compound & symmetry & theory & result \\
\hline
WRuN2 & P3m1 & PBEsol & conventional cell volume (4 atoms) 44.57 Å³ \\
CCa$_2$Hg$_2$Te & No. 174 & PET-OMat-S (machine-learned potential) & conventional cell volume 440.5 Å³; number of atoms in the cell 18; volume per atom 24.47 Å³ \\
Al$_2$Hf$_3$N$_6$ & No. 166 & r²SCAN+rVV10 & conventional cell volume (hexagonal axes) 368.6 Å³; number of atoms in the cell 33 \\
GeTe$_2$ (germanium ditelluride) & No. 122 & optB88-vdW & conventional cell volume (12 atoms) 406.7 Å³; volume per atom 33.89 Å³ \\